Computed values

At the DFT-r2SCAN level, ScMn₆AlGe₅ (P-6m2) shows a volume of 14.6 A^3/atom.

According to r2SCAN + spin-orbit coupling, electrons in the conduction band of CuGeSiP₃ (Cm) (remark: The undoped crystal's own electrons and holes change the coefficient by 10 μV/K or more up to 10²⁰ per cm³ at 300 K, up to 10²⁰ at 600 K and up to 10²⁰ at 900 K, and the second set's often at heavier doping and lower temperature too. Those values hang on the overlap, and on giving electrons and holes the same relaxation time. r2SCAN can close a real gap. HSE06 gives these bands a gap of 0.37 eV) has a peak τ-scaled power factor σS²/τ at 600 K under the constraint abs(S) ≥ 100 μV K⁻¹ of 37 ×10¹⁰ W/(m K² s).

According to DFT-r2SCAN, reznitskyite (CaMgVO₄F) has a root-mean-square displacement of vanadium atoms along a at 298 K of 0.068 Å, an rms displacement of V along the b axis at 298 K of 0.068 Å, an rms vibrational amplitude of vanadium in the c direction at 298 K of 0.078 Å, a root-mean-square displacement of oxygen atoms along a at 298 K of 0.092 Å, an rms displacement of O along the b axis at 298 K of 0.095 Å and an rms vibrational amplitude of oxygen in the c direction at 298 K of 0.112 Å.

According to r2SCAN+rVV10, C8H8ClCuN2 (P-1) has an energy separation between the two highest valence bands of 0.16 eV.

At the DFT-r2SCAN level, alunite (KAl₃(SO₄)₂(OH)₆) shows a largest ωLO among the polar modes of 3677 cm-1.

At the DFT-r2SCAN level, the (010) facet of Ti₂Pd₂Cu (Cmcm) shows a surface energy of 1.65 J m-2.

According to DFT-r2SCAN, Pd₂Zn₃Al₂ (C2/m) has an absorptive part of the interband relative permittivity at 3 eV of 13 and an absorptive part of the interband relative permittivity at 5 eV of 7.8.

At the DFT-r2SCAN level, Ca₆Pd₅Cu (Immm) shows an unscreened plasma frequency of 4.44 eV, a Fermi velocity vF (rms) of 7.81 ×10⁵ m/s, a ρ0λ product of 21.2 ×10⁻¹⁶ Ω m², a lowest plasma frequency ωp of 4.35 eV, a ħω_p (max) of 4.50 eV and a ρ × λ (best axis) of 20.6 ×10⁻¹⁶ Ω m².

According to r2SCAN + spin-orbit coupling, electrons in the conduction band of SiO₂ (silicon dioxide) (Cc) has a thermopower S with 1e+18 carriers/cm³ at 600 K of -508 μV/K, a thermopower S with 1e+19 carriers/cm³ at 600 K of -312 μV/K and a thermopower S with 1e+20 carriers/cm³ at 600 K of -134 μV/K.

According to r2SCAN+rVV10 with HSE06 band edges, F-43m ThNiSn(110) on Pnma Sb2S3(100) has a VBO (ThNiSn − Sb₂S₃) of 1.24 eV and a CBO (ThNiSn − Sb₂S₃) of -0.31 eV.

At the r2SCAN+rVV10 level, BTe (R-3m) (at 600 kelvin) shows a median group velocity vg of the heat carriers in the most thermally resistive direction of 1.4 km/s and a median relaxation time τ of the heat carriers in the most thermally resistive direction of 95 ps.

At the SevenNet-l3i5+D3(BJ) (machine-learned potential) level, Ga₄NP₃ (P-4m2) shows an E_f of -0.29 eV/atom.